{"compound": "MgTa2N4", "space_group": "Cmcm", "system": "neutral Ta vacancy, 42-atom cell", "method": "r²SCAN+D3(BJ)", "remark": "doubtful: the moment doesn't fit the electron count, so bands are partly filled on this k-mesh", "net spin magnetic moment per cell [μ_B]": 4.222, "largest atomic spin magnetic moment [μ_B]": 1.287}